Computed values

We ran GGA-PBE on Au2Se3 (Fdd2) and found that its volume of the unit cell is 982.4 Å³ and its number of atoms in the cell is 40.

We ran HISS on NbZr2C (P-6m2) and found that its conventional cell volume (8 atoms) is 139.2 Å³.

We ran r²SCAN on InAg9Mg2 (P4/mmm) and found that its unit cell volume (Z = 1) is 213.2 Å³ and its volume per atom is 17.77 Å³.

When Hg7MgSSe7 (P3m1) is calculated with PET-MAD-S 1.6+D3(BJ) (machine-learned potential), the unit cell volume is 454.5 Å³ and the number of formula units Z is 1.